Computed values

NiHf4S8 (space group C2/m) was studied in HSE06, where its computed bandgap equals 0.0 eV.